We ran DFT (r2SCAN) on Mn2Cr3FeO8 in R-3m and found that its calculated widest gap near the Fermi level is 0.790 eV and its calculated gap between filled and empty levels is 0.790 eV.